Calculated properties

At the DFT-PBEsol level, Fe4CoO5 in I4/mmm shows a unit cell volume of 189.9 Å³, a number of formula units Z of 2 and a volume per atom of 9.497 Å³.
At the DFT-r2SCAN level, Li2Hg in P6_222 shows a unit cell volume of 156.3 Å³ and a number of atoms in the cell of 9.
At the vdW-DF level, CuAg3I4 in P-43m shows a unit cell volume (8 atoms) of 300.2 Å³.
According to r2SCAN+rVV10, BaZn2Bi2 in Pnma has a unit cell volume of 582.0 Å³ and a number of formula units Z of 4.
According to MS0, Pb4CdS3Se2 in I4mm has a unit cell volume of 531.0 Å³ and a number of formula units Z of 2.
At the r2SCAN+rVV10 level, K2Hg2PtCl8 in C2/m shows a unit cell volume (26 atoms) of 672.9 Å³.
According to DFT-PBEsol, Sc4LiAg3 in P4/mmm has a unit cell volume (Z = 1) of 156.4 Å³.
At the r2SCAN+U+rVV10 level, TlMoCl4 in Cmcm shows a unit cell volume (24 atoms) of 668.6 Å³.
According to SevenNet-0 (machine-learned potential), ScNiO3 in R-3c has a unit cell volume (hexagonal axes) of 304.1 Å³, a number of formula units Z of 6 and a volume per atom of 10.14 Å³.
At the DFT-r2SCAN level, Fe6CoPt5 in Immm shows a unit cell volume of 325.7 Å³ and a number of formula units Z of 2.
At the r2SCAN+rVV10 level, La3Pt8Ga3 in Immm shows a unit cell volume of 544.9 Å³ and a number of atoms in the cell of 28.
According to DFT-r2SCAN, KH2F3 in C2/c has a unit cell volume (Z = 4) of 288.5 Å³.